Computed values

We ran r²SCAN on Hf1 Os1 V3 W1 [R3m] and found that its unit-cell volume (hexagonal axes, 18 atoms) is 273.4 Å³.
We ran WC on YAg2Zn2 [I4/mmm] and found that its volume of the conventional unit cell is 187.2 Å³, its number of formula units Z is 2 and its volume per atom is 18.72 Å³.
When Hf3 In1 Ti1 [Imm2] is calculated with r²SCAN, the unit cell volume (Z = 2) is 211.2 Å³.
When Sb1 Sn1 Ti2 Zr2 [I4mm] is calculated with PBEsol, the unit cell volume is 241.5 Å³ and the number of formula units Z is 2.
We ran HSE06 on Au1 In2 La3 [P4/mmm] and found that its unit cell volume (Z = 1) is 177.5 Å³ and its volume per atom is 29.58 Å³.
When Y2GeTe [R3m] is calculated with r2SCAN+rVV10, the volume of the conventional unit cell (hexagonal axes, 12 atoms) is 332.9 Å³.
We ran r2SCAN+U on F4 Na1 Ni1 [P2₁/c] and found that its unit cell volume (12 atoms) is 142.9 Å³.
We ran PBEsol on Ge3 Hf3 Nb1 Tc2 [Amm2] and found that its unit-cell volume (18 atoms) is 299.3 Å³.